Calculated properties

Within PET-MAD-S 1.6 (machine-learned potential), a 2D slab of B$_2$NSb (in-plane ε$_{xx}$ = ε$_{yy}$ = +2.25%) (remark: without LO-TO splitting) is found to have a highest optical phonon frequency at Γ of 1125 cm-1.
matlockite lead fluorochloride was studied in DFT-r2SCAN (remark: without LO-TO splitting), where its highest optical phonon frequency at Γ equals 293 cm-1.
TaCu$_2$Al$_5$ (space group I4/mmm, No. 139) was studied in DFT-HSE06 (remark: without LO-TO splitting), where its highest optical phonon frequency at Γ equals 354 cm-1.
Within MACE-MPA-0 (machine-learned potential), NiCo$_2$Ir$_2$ZnGa$_2$ (space group P4mm, No. 99) (remark: without LO-TO splitting) is found to have a highest optical phonon frequency at Γ of 233 cm-1.